We ran AM05 on LuNi2 Laves phase (using the PuNi2 cell parameters) (remark: doubtful: a control may not isolate what it is meant to, or may not be quite as described) and found that its near-Fermi-level density of states (DOS, window half-width ≈ 0.2 eV) is 0.520 states/eV per atom.
When tetragonal FeCoPd6 [#123] (biaxial ε_∥ = -2.25%, (001) plane) is calculated with MS-B86bl (remark: doubtful: the run may have ended in a false, metastable or unconverged electronic or spin state), the near-Fermi-level density of states (DOS, window half-width ≈ 0.2 eV) is 0.924 states/eV per atom, the spin polarisation near the Fermi level is -52.57 % and the highest spin moment of any atom is 3.379 Bohr magnetons.
When Zr3C [Immm] is calculated with HISS, the near-Fermi-level density of states (DOS, window half-width ≈ 0.2 eV) is 0.619 states/eV per atom and the Fermi velocity averaged over the Fermi surface is 3.865 10⁵ m/s.
When the (101) surface of Y3AgZn2 [P4/mmm] (10.1 Å film) is calculated with HSE06 hybrid DFT, the near-Fermi-level density of states (DOS, window half-width ≈ 0.2 eV) is 0.717 states/eV per atom.
We ran rVV10 on rhombohedral BiSb2Te4 [#166] (remark: doubtful) and found that its near-Fermi-level density of states (DOS, window half-width ≈ 0.2 eV) is 0.568 states/eV per atom.
We ran DFT (PBEsol) on Y3Ga7 [Cmmm] and found that its near-Fermi-level density of states (DOS, window half-width ≈ 0.2 eV) is 0.446 states/eV per atom.
When tetragonal MgSc3Pt2 [#123] is calculated with r2SCAN meta-GGA, the near-Fermi-level density of states (DOS, window half-width ≈ 0.2 eV) is 0.581 states/eV per atom.
We ran DFT (PBEsol) on tetragonal YScAu [#107] and found that its near-Fermi-level density of states (DOS, window half-width ≈ 0.2 eV) is 1.732 states/eV per atom, its Fermi velocity averaged over the Fermi surface is 2.013 10⁵ m/s, its G_H is 24.49 GPa, its Hill Young's modulus E_H is 65.43 GPa, its elastic tensor component C11 is 92.78 GPa and its elastic tensor component C12 is 62.05 GPa.